DFT results

When iron(III) oxide bromide (Pmmn) is calculated with r2SCAN+U, the total magnetic moment per formula unit is 0.00 μB.
When InAl4Bi2Sb3 (R3m) is calculated with r2SCAN+rVV10, the total magnetic moment per formula unit is 0.00 μB.
We ran r2SCAN on ZrTiInN (P-3m1) and found that its total magnetic moment per formula unit is 0.00 μB.
When baria (F-43m) is calculated with HSE06, the total magnetic moment per formula unit is 0.00 μB.